Simulation summary

formula	symmetry	method	vib. entropy (50 K) [J/(mol K)]	vib. entropy (100 K) [J/(mol K)]	vib. entropy (200 K) [J/(mol K)]	vib. entropy (298 K) [J/(mol K)]	vib. entropy (600 K) [J/(mol K)]	vib. entropy (1000 K) [J/(mol K)]
Pm2O3	Ia-3	DFT (r2SCAN)	8.5	30.5	77.5	116.0	194.5	256.5
NaYS2	R-3m, no. 166	DFT (r2SCAN)	8.4	35.2	85.6	121.2	188.0	238.4
RhPS4	P-1, no. 2	r2SCAN+rVV10	15.0	43.8	103.2	150.6	245.4	319.8
Dy3GaS6	Cmc2_1, no. 36	DFT (r2SCAN)	33	102	223	311	477	602